When the titanium aluminum tin boride Ti₃AlSnB₃ [P6̄m2] is calculated with r2SCAN meta-GGA, the unit-cell volume (Z = 2) is 209.8 Å³.

We ran Stillinger-Weber (force field) on CdZn₃SeTe₃ [Amm2] and found that its unit-cell volume is 450.3 Å³ and its number of formula units Z is 2.

When the calcium bismuth oxide CaBi₂O₄ [Fdd2] is calculated with DFT-LDA, the unit-cell volume is 889.8 Å³, the number of formula units Z is 8 and the volume per atom is 15.89 Å³.

We ran MACE-MPA-0 (machine-learned potential) on the silver calcium aluminum telluride AgCa₂AlTe₄ [I4̄2m] and found that its unit-cell volume (Z = 2) is 613.5 Å³ and its volume per atom is 38.35 Å³.

We ran r2SCAN meta-GGA on intermetallic Cu₄Zn₃Al [I4/mmm] and found that its unit-cell volume (Z = 2) is 200.5 Å³.

When the lanthanum rhodium silicide LaRh₂Si₂ [I4/mmm] is calculated with r2SCAN meta-GGA, the unit-cell volume is 176.2 Å³, the number of formula units Z is 2 and the volume per atom is 17.62 Å³.

When SnBi2Se2Te2 [R3m] is calculated with DFT-LDA, the unit-cell volume (hexagonal axes) is 629.4 Å³, the number of formula units Z is 3 and the volume per atom is 29.97 Å³.

We ran DFT (PBEsol) on the nickel boride NiB [Pnma] and found that its unit-cell volume is 62.97 Å³, its number of atoms in the cell is 8 and its volume per atom is 7.871 Å³.